First-principles data

1. AgF₆Rb₂Y (P2₁/c): r²SCAN average atomic basin volume of rubidium from Bader analysis 26.1 Å^3, average atomic basin volume of silver from Bader analysis 19.8 Å^3, average atomic basin volume of yttrium from Bader analysis 12.2 Å^3, average atomic basin volume of fluorine from Bader analysis 16.8 Å^3
2. O₈Re₂Yb (P3̄m1): r2SCAN+rVV10 average atomic basin volume of ytterbium from Bader analysis 14.1 Å^3, average atomic basin volume of rhenium from Bader analysis 11.4 Å^3, average atomic basin volume of oxygen from Bader analysis 16.1 Å^3